First-principles data

MgZnSeS in P3m1, temperature: 300; Boltzmann equation in PET-MAD, on a structure that the potential relaxed and DFT didn't; directionally averaged lattice contribution to the thermal conductivity at room temperature (MLFF + BTE) 13.84 W m⁻¹ K⁻¹; lattice thermal conductivity along the most conductive direction at room temperature from the Boltzmann transport equation with a machine-learned potential 16.97 W m⁻¹ K⁻¹; smallest principal value of the MLIP-based BTE lattice thermal conductivity tensor at room temperature 7.58 W m⁻¹ K⁻¹; κL anisotropy (max/min) at room temperature from the phonon BTE with an ML potential 2.24; mean phonon thermal conductivity κph at room temperature for isotopically pure material (Boltzmann transport, machine-learned force field) 14.60 W m⁻¹ K⁻¹; average fractional linewidth Γ/ω at room temperature from the phonon BTE with an ML potential 0.80 %